rock-salt lithium bromide in Fm$\bar{3}$m, no. 225 by r²SCAN+D3 → zone-center transverse-optic mode frequency ω$_{TO}$ 178 1/cm; vs observed: zone-centre TO phonon 170.9 cm⁻¹ (300 K)